{"formula": "Zr5TiN6", "sg": "P-6m2", "xc": "DFT (r2SCAN)", "volume of the unit cell (Z = 1) [Å³]": 139.8}